First-principles data

r²SCAN+rVV10 shifted to the HSE06 gap run on CuPtCl4 (copper platinum chloride) (C2/c) finished: static refractive index n(0) = 2.32, high-frequency dielectric constant = 5.39, refractive index at 589 nm = 2.09, birefringence Δn at long wavelengths = 0.154, birefringence Δn at 589 nm = 0.486, direct-transition absorption onset at α = 1 × 10⁴ cm⁻¹ = 1.65 eV